NiCl2O8 in R-3 by r2SCAN+U+rVV10 -> interlayer sliding barrier 5.98 meV/Å²
VIr2Te2 in Pnma by r2SCAN+rVV10 -> interlayer sliding barrier 2.71 meV/Å², energy barrier for interlayer sliding at the more resistant gap if two exist 2.71 meV/Å²
Ta2HgS4 in P1 by r2SCAN+rVV10 -> interlayer sliding barrier 0.27 meV/Å², energy barrier for interlayer sliding at the more resistant gap if two exist 0.27 meV/Å²
Ta6C2NCl6 in C2/m by r2SCAN+rVV10 -> interlayer sliding barrier 1.60 meV/Å², energy barrier for interlayer sliding at the more resistant gap if two exist 1.60 meV/Å²